Formula & Space group & Functional & Remark & Result \\
\hline
tetragonal Zr2Ta2FeCo & No. 90 & PET-OMat-S (machine-learned potential) & - & cell volume V 202.6 Å³; number of formula units Z 2 \\
AlB2-type ZrB2 & P6/mmm & optB88-vdW & - & unit-cell volume 30.92 Å³; number of formula units Z 1; volume per atom 10.31 Å³ \\
cubic Zr8BN7 & No. 225 & r2SCAN meta-GGA & - & volume of the conventional unit cell 791.0 Å³; number of atoms in the cell 64 \\
Hg4SeTe3 & P3m1 & WC & - & cell volume V (8 atoms) 268.3 Å³ \\
wurtzite ZnTe & No. 186 & DFT (PBEsol) & - & unit-cell volume (Z = 2) 111.8 Å³ \\
trigonal Sn2HfSSe5 & No. 156 & rev-vdW-DF2 & - & unit cell volume 232.4 Å³; number of formula units Z 1 \\
monoclinic Ga3Al2As3P2 & No. 8 & GFN1-xTB (tight binding) & - & unit cell volume (20 atoms) 449.9 Å³ \\
L10 PtPd & - & MACE-MPA-0 (machine-learned potential) & - & cell volume V 30.88 Å³; number of formula units Z 1 \\
monoclinic ScGa2InO6 & No. 15 & r2SCAN meta-GGA & - & volume of the unit cell 485.1 Å³; number of atoms in the cell 40 \\
TiNb3Fe4Al16 & P4/mmm & DFT (PBEsol) & - & unit cell volume 344.9 Å³; number of atoms in the cell 24 \\
tetragonal Bi2ScAlO6 & No. 123 & DFT (PBEsol) & - & volume of the unit cell 118.4 Å³; number of atoms in the cell 10 \\
CaC2 & R-3m & r²SCAN+rVV10 & - & cell volume V (hexagonal axes, Z = 9) 373.4 Å³; volume per atom 13.83 Å³ \\
monoclinic ZnNSe3 & No. 12 & DFT-LDA & - & unit-cell volume 377.2 Å³; number of formula units Z 4; volume per atom 18.86 Å³ \\
3R-WS2 & - & PBE+D3(BJ) & - & cell volume (hexagonal axes, Z = 3) 156.2 Å³ \\
orthorhombic BaHfTi2O7 & No. 74 & DFT (PBEsol) & - & unit-cell volume 533.8 Å³; number of atoms in the cell 44; volume per atom 12.13 Å³ \\
Na4CdTl3 & P-4m2 & PET-OMAD-S (machine-learned potential) & - & unit cell volume (8 atoms) 200.8 Å³ \\
orthorhombic Lu2MnNi3Ge4 & No. 21 & r2SCAN meta-GGA & doubtful: a missing or small moment may come from starting with too little spin, or none & volume of the unit cell 308.9 Å³; number of atoms in the cell 20; volume per atom 15.44 Å³ \\
hexagonal Gd9W4Sb & No. 194 & PBE+U & - & unit-cell volume 764.4 Å³; number of atoms in the cell 28 \\
orthorhombic AlGaZnO4 & No. 74 & PBE+U & - & cell volume 288.0 Å³; number of atoms in the cell 28; volume per atom 10.28 Å³ \\
MgMnO3 ilmenite & - & PBE+U & - & cell volume V (hexagonal axes) 301.8 Å³; number of formula units Z 6; volume per atom 10.06 Å³ \\
tetragonal PbSnHgS3 & No. 107 & DFT (PBEsol) & - & cell volume V (Z = 2) 281.5 Å³; volume per atom 23.46 Å³ \\
orthorhombic CaMgAgAuGa & No. 20 & DFT (PBEsol) & - & unit cell volume (20 atoms) 418.8 Å³; volume per atom 20.94 Å³ \\
tetragonal LaSnO & No. 129 & r2SCAN meta-GGA & - & unit-cell volume (Z = 2) 141.6 Å³; volume per atom 23.60 Å³ \\
monoclinic SOCl2 & No. 14 & r²SCAN+D4 & - & unit cell volume (16 atoms) 379.2 Å³ \\
trigonal Zr2O & No. 164 & r2SCAN meta-GGA & - & volume of the unit cell (Z = 1) 48.29 Å³ \\
BeIn2SiN4 & I-42m & DFT-LDA & - & cell volume V 180.7 Å³; number of formula units Z 2 \\
Ag2CdIn2S5 & C2221 & r2SCAN meta-GGA & - & unit-cell volume (Z = 4) 990.4 Å³ \\
rhombohedral YAgSe2 & No. 166 & r²SCAN+rVV10 & - & unit cell volume (hexagonal axes, Z = 3) 359.6 Å³; volume per atom 29.97 Å³ \\
trigonal HgZnTe2 & No. 156 & r2SCAN meta-GGA & - & cell volume V 255.8 Å³; number of formula units Z 2; volume per atom 31.97 Å³ \\
beta-V2N & - & DFT-LDA & - & unit cell volume (Z = 3) 90.29 Å³ \\
monoclinic Ba4Ca5Se3Te6 & No. 5 & HSE06 hybrid DFT & - & conventional cell volume (Z = 2) 1266 Å³ \\
tetragonal LiInF2 & No. 123 & DFT (PBE) & - & cell volume 68.67 Å³; number of formula units Z 1 \\